Simulation summary

Q: What does r2SCAN+rVV10 give for monoclinic InLuI₄ [C2/m]?
A: The density is 5.35 g/cm³, the formation energy with respect to competing phases is 50 meV per atom and the atomisation energy per atom is 3.32 eV/atom.

Q: What does GGA-PBEsol give for rhombohedral YKS₂ [R-3m]?
A: The unit-cell parameter a is 3.995 Å, the length of lattice vector c is 21.76 Å, the density is 3.183 g/cm³ and the average distance from each atom to its closest neighbor is 2.841 Å.
In the lab, it shows a = 4.022, c = 21.856 Å (NaFeO2 type).

Q: What does r2SCAN+rVV10 give for tetragonal Be₂NiMn [P4/mmm]?
A: The density is 5.69 g/cm³, the atomisation energy per atom is 4.31 eV/atom and the density of states at the Fermi level is 0.348 per eV per atom.

Q: What does r²SCAN give for triclinic Mo₂Fe₂La₃O₁₂ [P1]?
A: The density is 6.26 g/cm³, the formation energy with respect to competing phases is 54 meV per atom, the atomisation energy per atom is 6.17 eV/atom and the density of states at the Fermi level is 0.18 per eV per atom.

Task: estimate the r²SCAN result for monoclinic KBS₃ [Cc].
Answer: magnetic moment per atom 0.0 μB per atom

Q: What does r2SCAN+U give for hexagonal thallium cobalt trichloride [P6₃/mmc]?
A: The density is 4.96 g/cm³ and the formation energy with respect to competing phases is 16 meV per atom.

Q: What does r²SCAN give for rhombohedral Na₂SrC₂O₆ [R3]?
A: The mean atomic volume is 13 Å^3/atom.

Task: estimate the SevenNet-l3i5 (machine-learned potential) result for Mn2FeCo [Pmmm] (remark: doubtful: it relaxed to a cell whose proportions differ from the given one's by over 8%).
Answer: min. optical phonon freq. at Γ (imag. as negative) -127.4 cm⁻¹

Q: What does GGA-PBEsol give for PdAgSn2 [P-3m1]?
A: The bulk resistivity at room temperature is 12 uOhm cm.

Task: estimate the the Bethe-Salpeter equation (on r2SCAN's bands) result for orthorhombic CHPO [Pmn2₁].
Answer: lowest singlet exciton binding energy from the Bethe–Salpeter equation 0.470 eV, energy offset ΔE of the lowest optically bright exciton from the lowest singlet state 112 meV, total oscillator strength of the first bright excitonic transition 0.58 per nm³, oscillator strength f of the lowest-energy bright exciton, maximized over light polarization 1.7 per nm³ and exciton singlet–triplet splitting 43.1 meV

Q: What does isotropic Eliashberg theory in PBEsol give for cubic PbAgLu [F-43m]?
A: The superconducting T_c within the isotropic approximation to Eliashberg theory is 0.0 K.

Task: estimate the r²SCAN result for orthorhombic sodium trifluorocuprate [Pnma].
Answer: heat of formation -2.3 eV/atom